Crystal; Symmetry; Case; Method; Remark; Result
orthorhombic InCa2N; Cmcm, #63; mobile holes (h⁺); HSE06+SOC; -; "maximum PF/τ at 600 K 5.3 ×10¹⁰ W/(m K² s); maximum PF/τ at 900 K 5.7 ×10¹⁰ W/(m K² s)"
dolomite-type SrMgC2O6; -; -; DFT (r2SCAN); -; "E above hull 10 meV per atom; cohesive energy of the solid 5.91 eV/atom; density ρ 3.36 g cm⁻³"
H-phase Ti2CS; -; -; LAK; -; formation energy per atom -1.30 eV/atom
Mn7Fe2O6; C2/m; -; DFT (r2SCAN); -; magnetic moment 2.15 μB per atom
tetragonal Fe4ZrP2; P42/mnm, #136; Mo as a dilute alloying solute; DFT (r2SCAN); it replaces Fe; "solution energy at the solubility limit 0.85 eV; volume change ΔV 4.2 Å³ per solute atom; solute magnetic moment -0.1 μ_B"
I4/mmm Ba2ZrO4(001) on Fdd2 Sr3As4(110); -; -; r2SCAN+rVV10; -; "interface separation energy 0.66 J/m2; shortest interatomic distance across the interface 2.44 angstrom; dipole potential step across the interface -1.51 eV"
phosphophyllite (Zn2Fe(PO4)2·4H2O); -; -; r2SCAN+U; -; "main component Vzz of the EFG tensor at P 2.22 ×10²¹ V/m²; (Vxx − Vyy)/Vzz at the P site 0.39"
hexagonal AlAu2Hf; P63/mmc, #194; -; r2SCAN+SOC; -; electronic density of states near the Fermi level (within about 0.2 eV) 0.452 states/eV per atom
L21 TiMn2Si; -; -; DFT (r2SCAN); -; "manganese site moment 1.33 μ_B; titanium site moment -0.51 μ_B; silicon site moment -0.06 μ_B"
monoclinic ordered SnSe0.5S0.5; P21/m, #11; -; r2SCAN+rVV10; -; "rigidity modulus 20.5 GPa; Young's modulus of elasticity 50.6 GPa; Poisson's ratio 0.23; density ρ 5.59 g cm⁻³; bulk modulus 29.8 GPa; universal elastic anisotropy (AU) 1.6"
monoclinic Ca2Sb2O2Se3; C2/m, #12; -; r2SCAN+SOC; The undoped crystal's own electrons and holes change the coefficient by 10 μV/K or more up to 10¹⁸ per cm³ at 600 K and up to 10¹⁹ at 900 K, and the second set's often at heavier doping and lower temperature too. Those values hang on the gap, and on giving electrons and holes the same relaxation time. r2SCAN usually makes a gap too narrow. HSE06 gives these bands a gap of 0.63 eV; "smallest principal value of intrinsic σ/τ at 300 K 0.00013 ×10¹⁸ per Ω m s; smallest principal value of intrinsic σ/τ at 600 K 0.019 ×10¹⁸ per Ω m s; smallest principal value of intrinsic σ/τ at 900 K 0.13 ×10¹⁸ per Ω m s"
tetragonal CoCeGe; P4/nmm, #129; -; DFT (r2SCAN); -; "wavelength of the reflectance dip 460 nm; reflectivity at the dip wavelength 38 %"